Calculated properties

Task: estimate the SevenNet-l3i5 (machine-learned potential) result for gamma-MoC.
Answer: cell volume 20.98 Å³, number of atoms in the cell 2 and volume per atom 10.49 Å³

Task: estimate the PBE result for Sm2NiB2C2 [Ibam].
Answer: unit-cell volume (Z = 4) 411.9 Å³

Q: What does PBEsol give for Zr₂Si [I4/mcm, tetragonal]?
A: The cell volume V is 226.2 Å³ and the number of atoms in the cell is 12.

Q: What does PBEsol give for NaAs₂ [Fd-3m, cubic]?
A: The volume of the conventional unit cell (24 atoms) is 508.8 Å³.

Q: What does PBEsol give for Ca3SnTe4 [Pm-3m] (remark: doubtful)?
A: The volume of the unit cell (Z = 1) is 251.8 Å³ and the volume per atom is 31.47 Å³.

Q: What does r²SCAN give for Mg₄Ag₅In [P4/mmm, tetragonal]?
A: The unit cell volume (10 atoms) is 184.2 Å³.

Q: What does HSE12 give for Mg₃Be₃NiO₈ [C2/m, monoclinic]?
A: The unit cell volume is 242.3 Å³ and the number of atoms in the cell is 30.

Q: What does r²SCAN+U give for LiCoFe4O8 [F-43m]?
A: The unit-cell volume (56 atoms) is 588.6 Å³.

Q: What does PET-OMAD-S (machine-learned potential) give for Ga₃P₂Sb [P3m1, trigonal]?
A: The unit cell volume is 136.0 Å³, the number of formula units Z is 1 and the volume per atom is 22.67 Å³.

Q: What does r²SCAN+rVV10 give for Cs₃Au₃Sb₂ [R-3m, rhombohedral]?
A: The conventional cell volume (hexagonal axes, 24 atoms) is 861.1 Å³.

Q: What does r²SCAN give for Ba₅Zr₂P₃ [I4/mmm, tetragonal]?
A: The unit cell volume (20 atoms) is 777.2 Å³ and the volume per atom is 38.86 Å³.

Q: What does r²SCAN give for CaAlSnH [P3m1, trigonal]?
A: The volume of the conventional unit cell is 82.68 Å³, the number of atoms in the cell is 4 and the volume per atom is 20.67 Å³.

Task: estimate the r²SCAN result for Cd₅S₂Se₃ [I-4m2, tetragonal].
Answer: volume of the unit cell 548.2 Å³ and number of formula units Z 2

Task: estimate the PBE result for HfTi₃TaN₅ [R3m, rhombohedral].
Answer: unit cell volume (hexagonal axes, Z = 3) 308.6 Å³

Q: What does SG4 give for TaTiSi₄ [C2/m, monoclinic]?
A: The cell volume (12 atoms) is 169.9 Å³.

Q: What does PBEsol give for HgZn₃SeSTe₂ [Cm, monoclinic]?
A: The unit cell volume is 412.0 Å³ and the number of formula units Z is 2.

Task: estimate the r²SCAN result for Sr₂RhSi [Amm2, orthorhombic].
Answer: unit cell volume 223.0 Å³ and number of formula units Z 2

Q: What does r²SCAN+rVV10 give for Ru₄CoAl₅ [P4/mmm, tetragonal]?
A: The unit cell volume is 128.3 Å³, the number of formula units Z is 1 and the volume per atom is 12.83 Å³.

Q: What does r²SCAN give for Ga₂GeTe [I-42d, tetragonal]?
A: The unit cell volume is 424.3 Å³ and the number of atoms in the cell is 16.

Task: estimate the PET-OMAD-S (machine-learned potential) result for zircon-type LuPO4 [I41/amd].
Answer: unit cell volume 281.1 Å³ and number of atoms in the cell 24

Q: What does PBEsol give for InGaS₃ [R32, rhombohedral]?
A: The unit cell volume (hexagonal axes) is 597.5 Å³ and the number of formula units Z is 6.

Q: What does PBEsol give for MgO [Fm-3m, cubic]?
A: The unit cell volume is 74.67 Å³, the number of atoms in the cell is 8 and the volume per atom is 9.333 Å³.

Q: What does PBE give for Sm2ZrN3 [C2/m]?
A: The unit cell volume (Z = 4) is 350.6 Å³.

Task: estimate the PBE+U result for Eu₃Pd₅Si [Imma, orthorhombic].
Answer: volume of the conventional unit cell 770.0 Å³ and number of atoms in the cell 36